DFT results

compound & symmetry & case & theory & remark & result & measured \\
\hline
orthorhombic BiMn₂O₂(PO₄) & No. 62 & - & r²SCAN+U & - & distance to the next valence band of its spin 0.05 eV & - \\
triclinic Cs₂As₂O₅ & No. 1 & - & r2SCAN meta-GGA & - & mean electron effective mass 1.10 electron masses & - \\
orthorhombic cesium cobalt oxide (Cs₂CoO₃) & No. 64 & - & r²SCAN+U & - & net magnetic moment 0.00 μB per atom & - \\
R-3m Sb2Te2Se(0001) on F-43m BN(110) & - & - & r²SCAN+rVV10 & - & work of separation 0.35 J/m²; shortest distance across 3.36 Å; interface dipole -0.17 eV & - \\
BaCu3Ga2 & Cmmm & - & r2SCAN meta-GGA & - & density 7.12 g/cm³; energy above competing phases 136 meV/atom; cohesive energy 3.38 eV/atom; states at Fermi level 0.44 per eV per atom & - \\
monoclinic lanthanum scandium aluminum sulfide (La₂ScAlS₆) & No. 14 & - & r2SCAN meta-GGA & - & strongest infrared line 219 cm-1; strongest infrared line's intensity 1317 km/mol; total infrared intensity 7640 km/mol; highest polar longitudinal frequency 410 cm-1 & - \\
tetragonal ordered BeTe₀.₅S₀.₅ & No. 122 & - & r²SCAN + SOC & - & valence split off energy 0.57 eV; valence spin splitting 0.00 meV; valence spin splitting coefficient α 0.11 eV Å; conduction spin splitting 0.00 meV & - \\
tetragonal calcium hexafluorophosphate & No. 115 & - & r²SCAN and r²SCAN+rVV10 & has imaginary modes & electronic permittivity 1.86; refractive index 1.36; birefringence 0.004; reflectance below the gap 0.024; electronic polarisability 10.1 Å³ per formula unit; highest polar longitudinal frequency 978 cm-1 & - \\
monoclinic lanthanum palladium platinum silicide (La₄PdPt₃Si₄) & No. 9 & - & DFT (PBEsol) & - & computed band gap 0.00 eV & - \\
tetragonal cesium iron arsenide (CsFeAs) & No. 129 & - & r²SCAN+rVV10 & - & density 5.49 g/cm³; cohesive energy 3.28 eV/atom & - \\
orthorhombic ordered PbMg₃Se₂Te₁.₅S₀.₅ & No. 42 & -3% biaxial strain in the (001) plane, other dimensions held & HSE06 hybrid DFT & - & computed band gap 1.77 eV & - \\
hexagonal mercury nickel oxide (HgNi₄O₅) & No. 194 & - & r²SCAN+U & - & shear modulus 35 GPa; Young's modulus 99 GPa & - \\
orthorhombic ZnAlON & No. 29 & - & r2SCAN meta-GGA & - & electronic permittivity 4.11; ionic permittivity 4.57; refractive index 2.03; birefringence 0.019; reflectance below the gap 0.115; electronic polarisability 5.35 Å³ per formula unit & - \\
orthorhombic Mg-Co-In compound Mg₂CoIn & No. 63 & - & r2SCAN meta-GGA & - & magnetisation 0.21 T; spin polarisation at Fermi level -45 % & - \\
triclinic V₄OF₁₁ & No. 1 & - & r²SCAN+U & - & energy above hull 2 meV/atom; density 3.56 g/cm³ & - \\
rhombohedral MgCN₂ (011̄2) deposited on rhombohedral RbHoSe₂ (101̄1) & - & - & r²SCAN+rVV10 with HSE06 band edges & 4f levels left out & valence offset (film less substrate) -0.541 eV; conduction offset (film less substrate) 1.92 eV & - \\
monoclinic TiSi₃O₈ & No. 10 & - & HSE06 hybrid DFT & - & computed widest gap near the Fermi level 2.774 eV; computed gap between filled and empty levels 2.774 eV & - \\
tetragonal Co-Pt-Cu compound Co₂Pt₉Cu & No. 123 & - & r2SCAN meta-GGA & metallic, and in good metals electrons carry most of the heat & bulk over shear modulus 2.69; longitudinal sound speed 4.43 km/s; transverse sound speed 2.21 km/s; mean sound speed 2.48 km/s; Debye temperature 303 K; minimum lattice thermal conductivity 0.83 W/(m K) & - \\
hexagonal ordered W₀.₇₅Mo₀.₂₅Se₂ & No. 187 & - & r²SCAN+rVV10 & - & highest phonon frequency 355 cm-1; mean phonon frequency 194 cm-1; Debye temperature of the mean phonon frequency 372 K; widest phonon gap 0 cm-1; zero point energy 36.0 meV/atom; isochoric specific heat at 298 K 0.216 J/(g K) & - \\
tetragonal yttrium manganese nickel antimonide (Y₂MnNi₄Sb₃) & No. 115 & - & r2SCAN meta-GGA & - & volume 18.2 Å³ per atom & - \\
W2MoTe2Se2S2 & P3m1 & - & r²SCAN+rVV10 & - & states at Fermi level with spin-orbit coupling 0.04 per eV per atom & - \\
tetragonal MgAl₂GeN₄ & No. 121 & hole transport & r²SCAN + SOC & - & Seebeck coefficient at 300 K (doping 1e+18 per cm³) 756 μV/K; Seebeck coefficient at 300 K (doping 1e+19 per cm³) 558 μV/K; Seebeck coefficient at 300 K (doping 1e+20 per cm³) 362 μV/K; Seebeck coefficient at 300 K (doping 1e+21 per cm³) 187 μV/K & - \\
La3Sc2Ag3 & Immm & - & r2SCAN meta-GGA & - & density 6.39 g/cm³ & - \\
boron carbide (B₁₃C₂) & - & - & r2SCAN meta-GGA & - & density of states within about 0.4 eV of the Fermi level 0.208 states/eV per atom; shear modulus (Hill average) 166.0 GPa; Young's modulus (Hill average) 401.6 GPa; elastic constant C11 541.8 GPa; elastic constant C12 116.9 GPa; elastic constant C13 72.62 GPa & shear modulus = 203 GPa, Young's modulus = 480 GPa \\
orthorhombic magnesium manganese rhodium arsenide (Mg₂MnRhAs₂) & No. 72 & - & r2SCAN meta-GGA & - & states at the Fermi level per eV per atom of its element (Mn 3d) 0.47; states at the Fermi level per eV per atom of its element (Rh 4d) 1.17; states at the Fermi level per eV per atom of its element (As 4s) 0.020; states at the Fermi level per eV per atom of its element (As 4p) 0.54 & - \\
C10Br8N2 & P21/c & at 2 GPa & optPBE-vdW & doubtful & hole mass (harmonic mean over directions) 2.796 m_e & - \\
monoclinic barium titanium sulfide (Ba₂TiS₄) & No. 11 & - & r²SCAN+rVV10 & - & elastic constant (C44) 18.7 GPa; elastic constant (C55) 24.1 GPa; elastic constant (C66) 11.5 GPa; elastic constant (C15) -17.5 GPa; elastic constant (C25) -2.1 GPa; elastic constant (C35) 2.8 GPa & - \\
monoclinic Zn₅SbO₇F & No. 8 & Mn at the Zn position & the study of a defect (r²SCAN, against HSE06's band edges) & - & defect's formation energy in mid-gap, under the growth that favours it 0.20 eV & - \\
trigonal ordered Na₀.₅Li₀.₅NbSe₂ & No. 164 & - & DFT-LDA & - & computed band gap 0.46 eV & - \\
NaClO4·2H2O & P-1 & - & HSE06 hybrid DFT & - & computed least direct gap 7.67 eV; computed band gap with spin-orbit coupling 7.57 eV & - \\
tetragonal Mg-In-Sn compound Mg₁₄InSn & No. 123 & - & r2SCAN meta-GGA & - & mean interband ε2 from 800 to 2500 nm 60 & - \\
Ag5MnCl8 & I-4 & - & r²SCAN+U+rVV10 & - & resistivity times mean free path along worst axis 66.8 ×10⁻¹⁶ Ω m²; spin polarisation of current 0.0 % & - \\